Calculations on YAgOS (R-3m) with HSE06 yield a unit cell volume (hexagonal axes, 24 atoms) of 417.0 Å³ and a volume per atom of 17.38 Å³.
With r2SCAN, we obtain for InPd5Lu4 (P4/mmm) a unit cell volume of 194.9 Å³, a number of atoms in the cell of 10 and a volume per atom of 19.49 Å³.
With PET-MAD-S 1.6+D3(BJ) (machine-learned potential), we obtain for HfS2 (C2/m) a unit cell volume of 270.5 Å³ and a number of atoms in the cell of 12.
Calculations on BiY3S6 (P2_1/m) with r2SCAN yield a unit cell volume of 480.6 Å³ and a number of formula units Z of 2.
With spline MEAM (force field), we obtain for Ta (Im-3m) a unit cell volume (2 atoms) of 36.71 Å³.
With r2SCAN+rVV10, we obtain for Si3As4 (P-43m) a unit cell volume of 149.5 Å³ and a number of formula units Z of 1.
Calculations on CuAgCl2 (P-4m2) with revPBE yield a unit cell volume of 97.66 Å³ and a number of atoms in the cell of 4.
With MACE-MPA-0 (machine-learned potential), we obtain for BiPd12Sc2Sb (I4/mmm) a unit cell volume of 535.0 Å³, a number of atoms in the cell of 32 and a volume per atom of 16.72 Å³.
Calculations on AlNbRu2 (P4/mmm) with r2SCAN yield a unit cell volume (Z = 1) of 58.16 Å³ and a volume per atom of 14.54 Å³.
Calculations on Cu5AsBr12 (C2/m) with r2SCAN+U+rVV10 yield a unit cell volume (36 atoms) of 902.2 Å³.
Calculations on CoIr2MgC (P4/mmm) with SevenNet-l3i5 (machine-learned potential) yield a unit cell volume (5 atoms) of 63.80 Å³ and a volume per atom of 12.76 Å³.
Calculations on VMo2S6 (C2/m) with r2SCAN+rVV10 yield a unit cell volume of 332.5 Å³ and a number of formula units Z of 2.
Calculations on Ru2Fe3Si3 (P6_3/mcm) with r2SCAN yield a unit cell volume (16 atoms) of 204.8 Å³ and a volume per atom of 12.80 Å³.
Calculations on CrSi3 (Pmma) with r2SCAN yield a unit cell volume (80 atoms) of 1126 Å³.
With vdW-DF-cx, we obtain for Rh3Ge2Sb (P6/mmm) a unit cell volume (Z = 1) of 102.3 Å³.
Calculations on RuFe (P4/nmm) with PET-OMat-S (machine-learned potential) yield a unit cell volume (Z = 4) of 100.9 Å³.
With revPBE, we obtain for GeSb2Se4 (I-4m2) a unit cell volume (Z = 2) of 393.5 Å³.
Calculations on In4AlP3As2 (Cm) with MACE-MPA-0 (machine-learned potential) yield a unit cell volume of 528.3 Å³ and a number of formula units Z of 2.
With PBEsol, we obtain for Ti2ThO6 (C2/m) a unit cell volume of 228.5 Å³ and a number of formula units Z of 2.
Calculations on rutile-type NiF2 with SevenNet-l3i5 (machine-learned potential) yield a unit cell volume of 68.97 Å³, a number of formula units Z of 2 and a volume per atom of 11.49 Å³.
Calculations on MgO with SCAN yield a unit cell volume (8 atoms) of 73.31 Å³ and a volume per atom of 9.164 Å³.
With PBE+D3(BJ), we obtain for Mo4S3Se3Te2 (Pm) a unit cell volume of 237.5 Å³ and a number of formula units Z of 1.
Calculations on NbSiC2 (R3m) with r2SCAN yield a unit cell volume (hexagonal axes) of 147.6 Å³ and a number of formula units Z of 3.
With r2SCAN+rVV10, we obtain for La2Te (I4/mmm) a unit cell volume (Z = 4) of 381.1 Å³ and a volume per atom of 31.76 Å³.